Computed values

DFT-r2SCAN run on ErPt₃Al₅ (Pnma) finished: average Er Bader charge = 1.74 e, average Pt Bader charge = -3.77 e, average Al Bader charge = 1.91 e
DFT-PBEsol run on HfMo₂N (Cmmm) finished: DOS within ~0.2 eV of EF = 0.785 states/eV per atom, Fermi-surface average of vF = 3.561 10⁵ m/s, direction-averaged Drude plasma frequency = 5.221 eV, product of resistivity and electron mean free path, averaged over directions = 8.504 10⁻¹⁶ Ω m²
DFT-r2SCAN run on IrPTe (P2₁/c) finished: rms displacement u_rms of Ir along [100] at T = 298 K = 0.053 Å, RMS atomic displacement (Ir, b axis, 298 K) = 0.050 Å, u_rms of Ir along c at 298 K = 0.052 Å, rms displacement u_rms of P along [100] at T = 298 K = 0.061 Å, RMS atomic displacement (P, b axis, 298 K) = 0.058 Å, u_rms of P along c at 298 K = 0.060 Å
DFT-r2SCAN run on Hf3Co4Ge2Si2 (Immm) finished: modulus of rigidity (G) = 115 GPa, elastic modulus = 284 GPa
r²SCAN+rVV10 run on BaSb2Te4 (Cmcm) finished: modulus of rigidity (G) = 16.4 GPa, elastic modulus = 43.5 GPa, Poisson's ratio = 0.32, density = 5.99 g cm⁻³, bulk modulus B = 41.2 GPa, AU = 1.5
DFT-r2SCAN run on Mn₅Ge₃(0001) surface (P6₃/mcm) (remark: on (0001), next to Mn) finished: DFT-r2SCAN reaction barrier for H₂ dissociation starting from the free molecule and clean surface = 0.401 eV, energy of the H₂ dissociation transition state with the r2SCAN functional = 0.40 eV, r²SCAN co-adsorption energy of adjacent H₂ fragments = -0.62 eV
DFT-r2SCAN run on LaCuZnGe2 (I-4m2) finished: unscreened Drude plasma energy = 3.70 eV, lowest plasmon energy = 14.54 eV, opaque-surface solar absorptance α_sol = 45 %, visible transmittance T_vis at a film thickness of 10 nm = 21 %, width of the hyperbolic region = 0.00 eV, average imaginary part of the interband relative permittivity (800–2500 nm) = 27
DFT-r2SCAN run on CaNi₂Si (P6₃/mmc) finished: imaginary part of the dielectric constant due to interband transitions at 3 eV = 7.2, imaginary part of the dielectric constant due to interband transitions at 5 eV = 5.2
DFT-r2SCAN run on CaLaPt2Zn2 (P-3m1) finished: imaginary part of the dielectric constant due to interband transitions at 3 eV = 10, imaginary part of the dielectric constant due to interband transitions at 5 eV = 5.1
DFT-r2SCAN run on FeGa₈Si₇O₂₈(-111) surface (P1) (remark: may be polar) finished: surface energy γ = 1.13 J/m2
DFT-r2SCAN run on MoFe2Ni (P4/mmm) finished: average Mo Bader charge = 0.51 e, average Fe Bader charge = -0.02 e, average Ni Bader charge = -0.47 e
r²SCAN+rVV10 run on Zn(IO₃)₂·2H₂O (P-1) finished: electron effective mass = 1.00 m_e